Calculated properties

Calculations on Ba1 H6 O6 Sn1 (space group P21/c, no. 14) with r2SCAN meta-GGA yield a ratio of bulk to shear moduli (K/G) of 1.95, a longitudinal speed of sound of 4.24 km s⁻¹, a v_t of 2.34 km s⁻¹, a mean acoustic wave velocity of 2.61 km s⁻¹, a Debye temperature of 357 K and a minimum lattice thermal conductivity of 1.0 W/m-K.
With r2SCAN meta-GGA, we obtain for CaHfGe2O7 (space group C2) an ε(0) of 16.6.
With r2SCAN+rVV10, we obtain for Cu1 F3 O2 (001) (space group P2/m, no. 10) (O termination above O, from the bulk band edges) a surface electron affinity of 6.83 eV.
With DFT-LDA, we obtain for BeTe (beryllium telluride) (space group F-43m, no. 216) (+2.4% strain applied along the [110] axis) a volume per atom of 21.7 Å3/atom.
Calculations on V4Mo3Fe intermetallic (space group P4/mmm, no. 123) with r2SCAN with spin–orbit coupling yield a MAE per unit volume of -0.24 MJ/m³.
Calculations on K3Cu2CoF9 (potassium copper cobalt fluoride) (space group P4/mmm, no. 123) with r2SCAN+U yield a total magnetic moment per atom of 0.07 μB/atom.
With HSE06 hybrid DFT, we obtain for MgBeO2 (magnesium beryllium oxide) (space group I-42d, no. 122) a calculated band-gap energy of 6.51 eV.
Calculations on Tl2Hg2ZnS4 (thallium mercury zinc sulfide) (space group C2/c, no. 15) with r2SCAN+rVV10 yield a volume per atom of 24.3 Å3/atom.
Calculations on Ge1 Na1 O12 P3 Ti1 (space group R-3, no. 148) with r2SCAN meta-GGA yield an E_f of -2.49 eV atom⁻¹.
Calculations on a neutral Sb vacancy defect (site 1 of 6) in In3Ga5Sb8 (indium gallium antimonide) (space group Pmm2, no. 25) (32-atom supercell, referenced to the pure elements) with PET-OMat-S (machine-learned potential) yield a ΔE_f of 2.52 eV.
Calculations on As1 Cs3 O1 (201) (space group Cm, no. 8) with r2SCAN meta-GGA (remark: may be polar) yield a surface energy per unit area of 0.17 J m⁻².
Calculations on amorphous Sb50Te22S28 (at.%) with r2SCAN meta-GGA (remark: a learned potential made the glass) yield a static relative permittivity of 33.861.
Calculations on Ba3Bi2Se6 (space group C2/m) with r2SCAN meta-GGA yield a r²SCAN bandgap excluding SOC of 0.95 eV.
With DFT (PBEsol), we obtain for Ce2 O2 S1 (space group P-3m1, no. 164) (+3% biaxial strain in (0001), no Poisson relaxation) (remark: doubtful) a density of electronic states g(E) within roughly 0.2 eV on either side of the Fermi level of 2.780 states/eV per atom.
Calculations on Pmna PdP2O6(010) on I4/mmm PbF4(001) with r2SCAN+rVV10 yield a minimum interfacial distance of 2.03 angstrom.
With PBEsol+DMFT at 600 K with a fixed double counting, paramagnetic, we obtain for CrMn7BeAl3B8 (space group Pmm2) (double counting: fixed, bands: pbesol, kelvin: 600) a paramagnetic DMFT band gap of 0.0 eV, a correlation-induced mass enhancement calculated with DMFT of 1.74, a γ_DMFT per f.u. of 57.5 mJ/(mol K²), a maximum persistent local moment μ_loc (one Cartesian component, paramagnetic DMFT) of 0.72 Bohr magnetons and a highest DMFT-calculated instantaneous local moment along the quantization axis of 2.00 Bohr magnetons.
Calculations on Mg3Pt4Zn (space group I4/mmm) with r2SCAN meta-GGA yield an E_f of -0.85 eV atom⁻¹.
With r2SCAN meta-GGA, we obtain for YPt2Ga2 intermetallic (space group I4/mmm, no. 139) an imaginary part of the interband dielectric function at 3 eV of 9.8 and an imaginary part of the interband dielectric function at 5 eV of 6.3.
With r2SCAN meta-GGA, we obtain for La2Ga3Al5 intermetallic (space group P-4m2, no. 115) a spectral position of the reflectivity minimum of 500 nm and a reflectance R(λ_dip) of 57 %.
Calculations on the (111) facet of ZrAuZnSn intermetallic (space group Pmmm, no. 47) (ZrAuZnSn termination above ZrAuZnSn) with r2SCAN meta-GGA yield an outward relaxation of surface Zr atoms relative to the slab center of -0.19 angstrom, an outward relaxation of surface Au atoms relative to the slab center of -0.09 angstrom, an outward relaxation of surface Zn atoms relative to the slab center of -0.06 angstrom and an outward relaxation of surface Sn atoms relative to the slab center of 0.34 angstrom.
Calculations on NaGaTe2 (space group I4/mcm) with r2SCAN+rVV10 yield a G-modulus of 11 GPa and a Young's modulus of elasticity of 28 GPa.
Calculations on Hf3Rh2Si3 (hafnium rhodium silicide) (space group Cmcm, no. 63) with r2SCAN meta-GGA yield an E_f of -1.04 eV atom⁻¹.
Calculations on CaCd2Se3 (calcium cadmium selenide) (space group Imm2, no. 44) with AMSET without the carriers' screening of phonons (r2SCAN's bands fitted to HSE06's, with spin-orbit coupling) yield a μ_n at 900 K from AMSET of 34 cm²/(V s), a maximum n-type power factor at 900 K (AMSET) of 3.9 μW/(cm K²), a Seebeck coefficient calculated with AMSET at 900 K and an electron concentration of 10¹⁹ cm⁻³ of -249 μV K⁻¹, a ZT at optimal n-type doping (T = 900 K, assumed κ_L) of 0.28, an AMSET-calculated n-type mobility at 900 K along the axis with the second-highest mobility of 31 cm²/(V s) and a polar optical phonon scattering rate of electrons in the pure crystal at 900 K of 214.9 per ps.
With MACE-MPA-0 (machine-learned potential), we obtain for Fe2Co4AlGa intermetallic (space group P4/mmm, no. 123) (superlattice period 1 + 1) an E_f of -0.29 eV atom⁻¹.